tetragonal Ru$_{3}$NbTaLa (space group I4/mmm) | PET-OMat-S (machine-learned potential) | Hill shear modulus: 54.18 GPa | Young's modulus (Voigt–Reuss–Hill average): 144.8 GPa | maximum phonon frequency at Γ (simulation cell): 236.8 1/cm | ν$_{VRH}$: 0.336 | v$_{L}$ (polycrystal): 4.502 km/s | isotropic aggregate V$_{S}$: 2.235 km/s
orthorhombic FeLi$_{2}$GeSe$_{4}$ (space group Pmn2$_{1}$) | PET-OMat-S (machine-learned potential) | Hill shear modulus: 14.04 GPa | Young's modulus (Voigt–Reuss–Hill average): 37.08 GPa | ν$_{VRH}$: 0.321 | v$_{L}$ (polycrystal): 3.648 km/s | isotropic aggregate V$_{S}$: 1.874 km/s | θ$_{D}$ from elastic constants: 217.2 K
tetragonal Al$_{4}$CoGd$_{2}$Si$_{2}$ (space group I4/mmm) | MACE-MPA-0 (machine-learned potential) | Hill shear modulus: 61.41 GPa | Young's modulus (Voigt–Reuss–Hill average): 151.7 GPa | C$_{11}$: 170.5 GPa | C$_{12}$: 57.71 GPa | C$_{13}$: 52.40 GPa | C$_{33}$: 193.8 GPa
tetragonal Al$_{7}$NP$_{6}$ (space group I$\bar{4}$m2) | PET-MAD-S 1.6+D3(BJ) (machine-learned potential) | Hill shear modulus: 54.93 GPa | Young's modulus (Voigt–Reuss–Hill average): 137.6 GPa | C$_{11}$: 175.4 GPa | C$_{12}$: 35.83 GPa | C$_{13}$: 69.25 GPa | C$_{33}$: 133.0 GPa
NaBaSeF (space group P4/nmm) | PET-MAD-S 1.6 (machine-learned potential) | Hill shear modulus: 21.64 GPa | Young's modulus (Voigt–Reuss–Hill average): 54.66 GPa | C$_{11}$: 79.23 GPa | C$_{12}$: 12.96 GPa | C$_{13}$: 26.55 GPa | C$_{33}$: 56.06 GPa
SnSi6C2Ge5 (space group R3m) | MACE-MPA-0 (machine-learned potential) | Hill shear modulus: 36.16 GPa | Young's modulus (Voigt–Reuss–Hill average): 94.70 GPa | C$_{11}$: 137.0 GPa | C$_{12}$: 64.47 GPa | C$_{13}$: 47.94 GPa | C$_{33}$: 150.3 GPa
monoclinic Au$_{2}$RbKCs$_{2}$P$_{2}$ (space group Pm) | DFT-PBEsol | Hill shear modulus: 7.02 GPa | Young's modulus (Voigt–Reuss–Hill average): 18.91 GPa | maximum phonon frequency at Γ (simulation cell): 307.6 1/cm | excess enthalpy over a mechanical mixture of Pm Cs$_{3}$RbAu$_{2}$P$_{2}$ and Pm K$_{3}$RbAu$_{2}$P$_{2}$: 8.750 meV per atom | ν$_{VRH}$: 0.347 | v$_{L}$ (polycrystal): 2.312 km/s
rhombohedral Al$_{3}$InAs$_{2}$Sb$_{2}$ (space group R3m) | MACE-MPA-0+D3(BJ) (machine-learned potential) | Hill shear modulus: 24.96 GPa | Young's modulus (Voigt–Reuss–Hill average): 66.07 GPa | C$_{11}$: 102.3 GPa | C$_{12}$: 44.64 GPa | C$_{13}$: 39.54 GPa | C$_{33}$: 110.0 GPa
trigonal ZnHg$_{3}$Mg$_{2}$S$_{6}$ (space group P3m1), on the lattice of Cd2Hg3ZnS6 | PET-OMat-S (machine-learned potential) | Hill shear modulus: 19.64 GPa | Young's modulus (Voigt–Reuss–Hill average): 51.25 GPa | C$_{11}$: 69.58 GPa | C$_{12}$: 32.81 GPa | C$_{13}$: 26.70 GPa | C$_{33}$: 82.23 GPa
rhombohedral Mo$_{4}$Ta$_{3}$ (space group R$\bar{3}$m) | PET-OMat-S (machine-learned potential) | Hill shear modulus: 85.41 GPa | Young's modulus (Voigt–Reuss–Hill average): 227.9 GPa | C$_{11}$: 338.4 GPa | C$_{12}$: 172.6 GPa | C$_{13}$: 180.2 GPa | C$_{33}$: 319.6 GPa
Ba3SrRh2O9 (space group P-3m1) | PET-OMat-S (machine-learned potential) | Hill shear modulus: 46.54 GPa | Young's modulus (Voigt–Reuss–Hill average): 117.7 GPa | C$_{11}$: 143.7 GPa | C$_{12}$: 61.46 GPa | C$_{13}$: 49.80 GPa | C$_{33}$: 141.7 GPa
rhombohedral Fe$_{2}$AgIO$_{6}$ (space group R3) | SevenNet-0 (machine-learned potential) | Hill shear modulus: 24.21 GPa | Young's modulus (Voigt–Reuss–Hill average): 65.43 GPa | C$_{11}$: 151.2 GPa | C$_{12}$: 80.54 GPa | C$_{13}$: 35.55 GPa | C$_{33}$: 93.28 GPa
hexagonal PtHfGe (space group P$\bar{6}$2m) | PET-MAD-S 1.6 (machine-learned potential) (remark: doubtful: the cell is unstable against strain in DFT) | Hill shear modulus: 53.15 GPa | Young's modulus (Voigt–Reuss–Hill average): 143.9 GPa | ν$_{VRH}$: 0.354 | v$_{L}$ (polycrystal): 4.020 km/s | isotropic aggregate V$_{S}$: 1.911 km/s | θ$_{D}$ from elastic constants: 249.1 K
tetragonal HgBeGe$_{2}$As$_{4}$ (space group I$\bar{4}$2m) | PET-OMat-S (machine-learned potential) | Hill shear modulus: 34.85 GPa | Young's modulus (Voigt–Reuss–Hill average): 87.52 GPa | C$_{11}$: 95.76 GPa | C$_{12}$: 44.54 GPa | C$_{13}$: 42.92 GPa | C$_{33}$: 85.99 GPa
Ga4AlP4Sb (space group Imm2) | GFN1-xTB (tight binding) | Hill shear modulus: 34.71 GPa | Young's modulus (Voigt–Reuss–Hill average): 89.04 GPa | ν$_{VRH}$: 0.283 | Vickers hardness H$_{V}$ from an empirical formula: 5.241 GPa | v$_{L}$ (polycrystal): 5.380 km/s | isotropic aggregate V$_{S}$: 2.961 km/s
tetragonal SnCaS$_{2}$ (space group P4/mmm) | DFT (LDA) | Hill shear modulus: 36.05 GPa | Young's modulus (Voigt–Reuss–Hill average): 91.48 GPa | C$_{11}$: 117.2 GPa | C$_{12}$: 59.17 GPa | C$_{13}$: 20.68 GPa | C$_{33}$: 158.2 GPa